First-principles data

When a F-on-S substitution in tetragonal palladium monosulfide is calculated with r²SCAN with HSE06 band edges (remark: further charges may be stable), the (1+/0) defect level above the top of the valence band is 0.83 eV and the (1+/0) defect level below the bottom of the conduction band is 0.02 eV.
We ran r²SCAN+rVV10 on Hf₀.₆₈Al₀.₂Zr₀.₁₂O₁.₂N₀.₄₆₇ glass (remark: a learned potential made the glass) and found that its specific heat capacity in the harmonic approximation at 500 K is 0.359 kJ/(kg K) and its specific heat capacity in the harmonic approximation at 600 K is 0.372 kJ/(kg K).
We ran r²SCAN on CeVO3 (Pnma) and found that its crystal density is 6.68 g/cc, its decomposition energy (negative if stable) is -60 meV atom⁻¹ and its atomization energy per atom is 6.68 eV atom⁻¹. Experiment gives CeVO3 (Pnma) a density of 6.69 g/cm³ (perovskite, from unit-cell volume).
When monoclinic FeC₆O₄Cl₂·3H₂O (C2/c) is calculated with r²SCAN+U+rVV10, the elastic modulus c44 is 7.7 GPa, the elastic modulus c55 is 26.3 GPa, the elastic modulus c66 is 11.5 GPa, the elastic modulus c15 is 11.1 GPa, the elastic modulus c25 is 0.0 GPa and the elastic modulus c35 is 23.9 GPa.